compound	space group	case	theory	remark	lattice thermal conductivity within one 100 nm grain (a) [W/(m K)]	lattice thermal conductivity within one 100 nm grain (b) [W/(m K)]	lattice thermal conductivity within one 100 nm grain (c) [W/(m K)]
rhombohedral Ba₃LaIrO₆	R3̄c	at T = 600 K	r2SCAN meta-GGA	-	1.6	1.6	2.4
tetragonal Sr₂CuRhO₆	I4/m	at T = 300 K	r2SCAN meta-GGA	metallic, and in good metals electrons carry most of the heat; the lattice part leaves out scattering by electrons, so may be too high	2.0	2.0	2.1
monoclinic Sr₂MnWO₆	P2₁/c	at T = 300 K	r2SCAN+U	-	2.1	2.0	2.3
orthorhombic Ho₂SiO₄S	Pbcm	at T = 600 K	r2SCAN meta-GGA	-	1.4	2.4	1.4
monoclinic SrPb₂O₂Se	P2₁/m	at T = 600 K	r2SCAN meta-GGA	-	0.40	1.1	0.47
K2Ge(IO3)6	R-3	at 300 K	r2SCAN meta-GGA	-	1.4	1.4	1.2
orthorhombic KFe₂Se₃	Cmcm	at T = 300 K	r2SCAN meta-GGA	-	0.24	0.16	1.2
orthorhombic SrSc₂S₄	Pnma	at T = 600 K	r2SCAN meta-GGA	-	1.3	2.6	1.3